Simulation summary

Compound; Space group; Method; Remark; Result
Rb3Sr2PaSe6 (rubidium strontium protactinium selenide); #12; r2SCAN+rVV10; -; "energy above hull 0.0 meV/atom; cohesive energy 4.34 eV/atom; density 4.78 g/cm³; formation energy with spin-orbit coupling -1.890 eV/atom"
Zn2V3O8 (zinc vanadium oxide); #186; r2SCAN+U; -; "energy above hull 35 meV/atom; density 4.99 g/cm³"
UI3Cl; C2/m; r2SCAN+rVV10; -; "energy above hull 10 meV/atom; cohesive energy 3.67 eV/atom; density 5.67 g/cm³; formation energy with spin-orbit coupling -1.323 eV/atom"
C6H21BN3P; Cc; r2SCAN+rVV10; -; "energy above hull 189 meV/atom; cohesive energy 3.90 eV/atom; density 1.14 g/cm³"
HfCaSiO5; #15; DFT-r2SCAN; -; "energy above hull 7 meV/atom; cohesive energy 6.88 eV/atom; density 5.35 g/cm³; formation energy with spin-orbit coupling -3.465 eV/atom"
LiCa2CoH6 (lithium calcium cobalt hydride); #225; DFT-r2SCAN; -; "energy above hull 0.0 meV/atom; cohesive energy 3.01 eV/atom; density 2.76 g/cm³"
Rb3HoEr2O6 (rubidium holmium erbium oxide); #12; DFT-r2SCAN; 4f levels left out; "energy above hull 0.0 meV/atom; density 7.07 g/cm³"
K3Y2NpTe6 (potassium yttrium neptunium telluride); #12; r2SCAN+rVV10; -; "energy above hull 0.0 meV/atom; cohesive energy 4.20 eV/atom; density 5.05 g/cm³; formation energy with spin-orbit coupling -1.547 eV/atom"
LaHf2F11 (lanthanum hafnium fluoride); #72; DFT-r2SCAN; -; "energy above hull 8 meV/atom; cohesive energy 6.07 eV/atom; density 5.37 g/cm³; formation energy with spin-orbit coupling -4.188 eV/atom"
TlSr2MnCl8 (thallium strontium manganese chloride); #10; r2SCAN+U+rVV10; -; "energy above hull 141 meV/atom; density 3.34 g/cm³; formation energy with spin-orbit coupling -1.928 eV/atom"
Hg2ZrS2 (mercury zirconium sulfide); #164; r2SCAN+rVV10; -; "energy above hull 40 meV/atom; cohesive energy 3.76 eV/atom; density 7.36 g/cm³; formation energy with spin-orbit coupling -1.012 eV/atom"
weberite-type TaSm3O7; #20; DFT-r2SCAN; 4f levels left out; "energy above hull 0.0 meV/atom; density 7.95 g/cm³; formation energy with spin-orbit coupling -3.636 eV/atom"
TlVF4; P21/m; r2SCAN+U; -; "energy above hull 14 meV/atom; density 5.74 g/cm³; formation energy with spin-orbit coupling -2.781 eV/atom"
RbKThCl6 (rubidium potassium thorium chloride); #163; r2SCAN+rVV10; -; "energy above hull 71 meV/atom; cohesive energy 4.23 eV/atom; density 2.93 g/cm³; formation energy with spin-orbit coupling -2.452 eV/atom"
C16H14ClNO3S; #1; r2SCAN+rVV10; -; "energy above hull 275 meV/atom; cohesive energy 4.97 eV/atom; density 1.57 g/cm³"
RbAuHfTe3 (rubidium gold hafnium telluride); #11; r2SCAN+rVV10; -; "energy above hull 0.0 meV/atom; cohesive energy 4.01 eV/atom; density 7.47 g/cm³; formation energy with spin-orbit coupling -0.866 eV/atom"